Computed values

## Tm4Rh7Ge6 (Im-3m)
DFT-r2SCAN results
C_abs/V of a small sphere in water (400–700 nm): 13 μm²/μm³
C_abs/V of a small sphere in water (700–1350 nm): 4.1 μm²/μm³

## Zn5SeS4 (I-4m2)
DFT-r2SCAN results
remark: signs depend on the cell's orientation
electro-optic tensor element r13: 1.91 pm/V
electro-optic tensor element r51: 1.91 pm/V